Computed values

Sc8As4Se3 (space group C2/m) / r²SCAN / conventional cell volume: 639.6 Å³ / number of atoms in the cell: 30
B2 IrLu / HSE06 / volume of the unit cell (Z = 1): 37.52 Å³ / volume per atom: 18.76 Å³
Mn4AsTe2 (space group I4/mmm) / r²SCAN / unit cell volume: 345.8 Å³ / number of atoms in the cell: 14
Zn2PbSeTe2 (space group P3m1) / r²SCAN / cell volume V: 187.4 Å³ / number of formula units Z: 1
PbCu6 (space group R-3m) / r2SCAN+SOC / cell volume (hexagonal axes, 21 atoms): 290.2 Å³
PbW5 (space group Cmmm) / r²SCAN / cell volume: 202.7 Å³ / number of formula units Z: 2
Al2GaZn4Mn4Mo2B2 (space group Cmmm) / r²SCAN / cell volume (30 atoms): 393.3 Å³
UPS (space group P4/nmm) / PBEsol / volume of the conventional unit cell (Z = 2): 107.1 Å³